When SbFeO<sub>3</sub> (R3c, rhombohedral) is calculated with PET-OMat-S (machine-learned potential) (remark: not the ground state), the unit-cell volume (hexagonal axes, Z = 6) is 410.5 Å³.